First-principles data

When the (10-11) face of SrGa<sub>3</sub>B<sub>4</sub>O<sub>12</sub> [R32, No. 155] (terminated by O over O and B) is calculated with r2SCAN, the work function is 6.54 eV. We ran r²SCAN+rVV10 with HSE06 band edges on antisite Se on the Sn sublattice in Janus SnSeS (in the growth environment that most promotes this defect) (remark: further charges may be stable) and found that its defect formation energy E^f for a mid-gap Fermi level is 0.75 eV. When Rb3KAu2Sb2 [Pm] is calculated with r²SCAN+rVV10, the hull distance is 3 meV atom⁻¹, the cohesive energy is 2.65 eV per atom, the D<sub>calc</sub> is 5.43 g/cm^3 and the ΔE<sub>f</sub> with SOC is -0.568 eV per atom. When MnGeB<sub>2</sub>O<sub>6</sub> [R-3, No. 148] (evaluated at temperature T = 300 K) is calculated with r²SCAN+U, the a-axis lattice thermal conductivity of a single 100 nm grain is 9.7 W/(m·K), the lattice thermal conductivity along the b axis within a single 100 nm grain is 9.7 W/(m·K) and the phonon thermal conductivity in the c direction inside one 100 nm grain is 5.2 W/(m·K). When CoZnMg<sub>6</sub>O<sub>8</sub> [P4/mmm, No. 123] is calculated with r²SCAN+U, the largest local spin moment inside an integration sphere is 2.58 Bohr magnetons. We ran r²SCAN+U on Y2MgMnO6 [C2/m] and found that its C44 is 88.4 GPa, its C55 is 98.8 GPa, its C66 is 34.7 GPa, its C15 is -22.5 GPa, its C25 is -23.3 GPa and its C35 is -39.3 GPa. We ran r2SCAN on Mg5PdAl [P4/mmm] and found that its ρλ along the worst axis is 14.7 ×10⁻¹⁶ Ω m². Experimentally, Ni3Fe (Pm-3m) has a = 3.54 Å (L1_2). We ran vdW-DF-cx on L12 Ni<sub>3</sub>Fe and found that its unit cell dimension a is 3.498 Å. We ran r2SCAN on MgNaRbP<sub>2</sub>O<sub>7</sub> [Cmc2<sub>1</sub>, No. 36] and found that its refractive index for light polarized along the a axis is 1.485, its index of refraction for b-polarized light is 1.480 and its n (E ∥ c) is 1.467. When V2CrFe [Fm-3m] is calculated with r2SCAN, the elastic shear modulus is 95.8 GPa, the E-modulus is 224 GPa, the Poisson's ratio is 0.17, the D<sub>calc</sub> is 6.85 g/cm^3, the bulk modulus under hydrostatic loading is 113 GPa and the A^U is 0.06. We ran r2SCAN on Ga<sub>2</sub>PtRhCa [I-4m2, No. 119] and found that its average Bader charge of Ca is 1.44 e, its average Bader charge of Rh is -0.65 e, its average Bader charge of Pt is -1.11 e and its average Bader charge of Ga is 0.16 e. We ran HSE06 on GaGeAsSe [P3m1] and found that its high-frequency dielectric constant is 8.78, its refractive index is 2.96, its refractive index anisotropy (Δn) is 0.455, its reflectance in the transparent region below the gap is 0.245 and its electronic part of the polarisability (α<sub>el</sub>) is 16.8 Å³ per formula unit. When a hexagonal Hf<sub>3</sub>Al<sub>3</sub>C<sub>5</sub>(0001)/tetragonal MgSiAs<sub>2</sub>(100) stack is calculated with r²SCAN+rVV10 (remark: this method failed a lab check: work of separation), the work of separation W<sub>sep</sub> is 2.04 J/m^2. We ran r²SCAN+rVV10 with HSE06 band edges on tetragonal PbTiO<sub>3</sub>(210) grown on tetragonal Cu<sub>2</sub>CdSiTe<sub>4</sub>(001) and found that its valence band offset (PbTiO<sub>3</sub> relative to Cu<sub>2</sub>CdSiTe<sub>4</sub>) is -1.51 eV and its conduction band offset (PbTiO<sub>3</sub> relative to Cu<sub>2</sub>CdSiTe<sub>4</sub>) is 0.204 eV. We ran r²SCAN with spin–orbit coupling on electron transport in SnCaN2 [R-3m, no. 166] and found that its maximum PF/τ at 300 K is 1.8 ×10¹⁰ W/(m K² s), its maximum PF/τ at 600 K is 4.9 ×10¹⁰ W/(m K² s) and its maximum PF/τ at 900 K is 8.8 ×10¹⁰ W/(m K² s). When PtBaS<sub>6</sub> [P-1, No. 2] is calculated with r²SCAN+rVV10 (remark: has imaginary modes), the min. phonon freq. (imag. as negative) is -14 cm^-1, the frequency of the highest phonon mode is 507 cm^-1 and the frequency of the uppermost LO branch as q → 0 is 504 cm^-1.